Calculated properties

## Li3SmTb2S6 (space group C2/m, monoclinic)
r2SCAN results
n-type DOS effective mass: 1.2 m0
effective density of states in the conduction band at 300 K: 3.2e+19 cm⁻³
energy distance from the lowest conduction band to the next: 0.61 eV
hole eff. mass: 0.96 m0
hole DOS mass mdh: 2.6 m0
hole effective density of states (Nv) at 300 K: 1e+20 cm⁻³

## Ca3Sm2PuN6 (space group C2/m, monoclinic)
r2SCAN results
n-type DOS effective mass: 7.0 m0
effective density of states in the conduction band at 300 K: 4.6e+20 cm⁻³
spacing of the two lowest conduction bands in the spin channel of the CBM: 0.03 eV
energy offset to the CBM of the other spin channel: 0.56 eV
hole eff. mass: 1.4 m0
hole DOS mass mdh: 1.4 m0

## C8H10CdClN5O2S2 (space group P2_1, monoclinic)
r2SCAN+rVV10 results
n-type DOS effective mass: 2.3 m0
effective density of states in the conduction band at 300 K: 8.7e+19 cm⁻³
energy distance from the lowest conduction band to the next: 0.21 eV
hole eff. mass: 5.9 m0
hole DOS mass mdh: 6.4 m0
hole effective density of states (Nv) at 300 K: 4e+20 cm⁻³

## Cs2Au2ThSe4 (space group C2/m, monoclinic)
r2SCAN+rVV10 results
n-type DOS effective mass: 0.65 m0
effective density of states in the conduction band at 300 K: 1.3e+19 cm⁻³
energy distance from the lowest conduction band to the next: 0.13 eV
hole eff. mass: 0.58 m0
hole DOS mass mdh: 1.5 m0
hole effective density of states (Nv) at 300 K: 4.8e+19 cm⁻³